Computed values

At the r2SCAN meta-GGA level, monoclinic Cu5In2S7 (space group C2) shows an elastic constant (C44) of 34.9 GPa, an elastic constant (C55) of 21.6 GPa, an elastic constant (C66) of 36.0 GPa, an elastic constant (C15) of -12.2 GPa, an elastic constant (C25) of 0.4 GPa and an elastic constant (C35) of 10.1 GPa.
At the r2SCAN meta-GGA level, tetragonal MnPdPtGa (space group I-4m2) (remark: elastically unstable) shows an elastic constant (C11) of 276 GPa, an elastic constant (C12) of 88.9 GPa, an elastic constant (C13) of 140 GPa, an elastic constant (C33) of 253 GPa, an elastic constant (C44) of 71.1 GPa and an elastic constant (C66) of -1.8 GPa.
According to r2SCAN+rVV10, triclinic C14H24Ag2F4O4S4 (space group P-1) has an elastic constant (C44) of 6.6 GPa, an elastic constant (C55) of 9.6 GPa, an elastic constant (C66) of 4.4 GPa, an elastic constant (C14) of 1.0 GPa, an elastic constant (C15) of 1.0 GPa and an elastic constant (C16) of 1.1 GPa.
At the r2SCAN+rVV10 level, triclinic (O2)RhF6 (space group P-1) shows an elastic constant (C11) of 30.7 GPa, an elastic constant (C12) of 8.6 GPa, an elastic constant (C13) of 8.1 GPa, an elastic constant (C22) of 29.6 GPa and an elastic constant (C33) of 32.2 GPa.
According to r2SCAN+rVV10, orthorhombic Lu(OH)2Cl (space group Pnma) has an elastic constant (C11) of 98.3 GPa, an elastic constant (C12) of 41.8 GPa, an elastic constant (C13) of 21.7 GPa, an elastic constant (C22) of 166 GPa, an elastic constant (C23) of 55.9 GPa and an elastic constant (C33) of 116 GPa.
According to r2SCAN meta-GGA, tetragonal ScZrCoZn (space group P4mm) has an elastic constant (C11) of 166 GPa, an elastic constant (C12) of 71.2 GPa, an elastic constant (C13) of 74.6 GPa, an elastic constant (C33) of 154 GPa, an elastic constant (C44) of 66.6 GPa and an elastic constant (C66) of 67.2 GPa.
According to r2SCAN meta-GGA, Y4Pd3Al (space group Pmm2) has an elastic constant (C44) of 32.7 GPa, an elastic constant (C55) of 15.5 GPa and an elastic constant (C66) of 41.2 GPa.
At the r2SCAN meta-GGA level, Ti4NbGa3 (space group I4/mmm) shows an elastic constant (C11) of 229 GPa, an elastic constant (C12) of 43.7 GPa, an elastic constant (C13) of 122 GPa, an elastic constant (C33) of 166 GPa, an elastic constant (C44) of 104 GPa and an elastic constant (C66) of 38.4 GPa.
According to r2SCAN+U, yavapaiite (ferric potassium sulfate) has an elastic constant (C44) of 19.1 GPa, an elastic constant (C55) of 17.1 GPa, an elastic constant (C66) of 30.8 GPa, an elastic constant (C15) of -8.2 GPa, an elastic constant (C25) of -5.2 GPa and an elastic constant (C35) of -5.6 GPa.
According to r2SCAN+U, orthorhombic potassium manganese trichloride (space group Pnma) has an elastic constant (C11) of 31.1 GPa, an elastic constant (C12) of 17.1 GPa, an elastic constant (C13) of 18.6 GPa, an elastic constant (C22) of 52.0 GPa, an elastic constant (C23) of 15.3 GPa and an elastic constant (C33) of 39.6 GPa.
According to r2SCAN+rVV10, cubic Sr12Bi4PN3 (space group Im-3m) has an elastic constant (C11) of 102 GPa, an elastic constant (C12) of 15.7 GPa and an elastic constant (C44) of 31.5 GPa.
At the r2SCAN meta-GGA level, orthorhombic iron diboride (space group Pmmn) shows an elastic constant (C44) of 205 GPa, an elastic constant (C55) of 119 GPa and an elastic constant (C66) of 176 GPa.
According to r2SCAN meta-GGA, monoclinic Sc6GaS5 (space group C2/m) has an elastic constant (C46) of 21.6 GPa.
At the r2SCAN meta-GGA level, monoclinic Ca2PdZn (space group P21/m) shows an elastic constant (C46) of -0.1 GPa.
According to r2SCAN meta-GGA, Zn2InGa (space group Cmcm) (remark: elastically unstable) has an elastic constant (C44) of 14.2 GPa, an elastic constant (C55) of 15.8 GPa and an elastic constant (C66) of -3.0 GPa.
At the r2SCAN+rVV10 level, monoclinic Na4MgSi2Te6 (space group C2) shows an elastic constant (C44) of 14.0 GPa, an elastic constant (C55) of 19.6 GPa, an elastic constant (C66) of 16.1 GPa, an elastic constant (C15) of -2.8 GPa, an elastic constant (C25) of 3.1 GPa and an elastic constant (C35) of -1.1 GPa.
At the r2SCAN+rVV10 level, RbFe2Te3 (space group Cmcm) shows an elastic constant (C44) of 5.5 GPa, an elastic constant (C55) of 16.7 GPa and an elastic constant (C66) of 12.8 GPa.
At the r2SCAN meta-GGA level, L21 Mn2VSi shows an elastic constant (C11) of 408 GPa, an elastic constant (C12) of 179 GPa and an elastic constant (C44) of 167 GPa.
According to r2SCAN meta-GGA, trigonal ScPd2ZnAl2 (space group P-3m1) has an elastic constant (C11) of 221 GPa, an elastic constant (C12) of 111 GPa, an elastic constant (C13) of 75.9 GPa, an elastic constant (C33) of 138 GPa, an elastic constant (C44) of 28.3 GPa and an elastic constant (C14) of 9.3 GPa.
According to r2SCAN meta-GGA, orthorhombic Y2Ni2Pt (space group Immm) has an elastic constant (C44) of 17.5 GPa, an elastic constant (C55) of 14.0 GPa and an elastic constant (C66) of 57.0 GPa.
According to r2SCAN+rVV10, triclinic C14H13N3OS (space group P-1) has an elastic constant (C44) of 5.0 GPa, an elastic constant (C55) of 7.9 GPa, an elastic constant (C66) of 7.2 GPa, an elastic constant (C14) of -2.8 GPa, an elastic constant (C15) of 1.2 GPa and an elastic constant (C16) of -5.2 GPa.
At the r2SCAN meta-GGA level, orthorhombic Rb5Cd2Tl11 (space group Amm2) shows an elastic constant (C44) of 8.4 GPa, an elastic constant (C55) of 5.3 GPa and an elastic constant (C66) of 5.6 GPa.
At the r2SCAN+rVV10 level, triclinic C9H9Br3 (space group P-1) shows an elastic constant (C45) of 0.0 GPa, an elastic constant (C46) of -3.7 GPa and an elastic constant (C56) of 0.6 GPa.
At the r2SCAN meta-GGA level, tetragonal TiSnSe (space group P4/nmm) shows an elastic constant (C11) of 164 GPa, an elastic constant (C12) of 66.8 GPa, an elastic constant (C13) of 44.4 GPa, an elastic constant (C33) of 194 GPa and an elastic constant (C66) of 70.4 GPa.